Computed values

At the r2SCAN level, LiNbPt6 in P4/mmm, no. 123 shows an average partial charge on lithium by Bader partitioning of 0.87 e, an average partial charge on niobium by Bader partitioning of 1.76 e and an average partial charge on platinum by Bader partitioning of -0.44 e.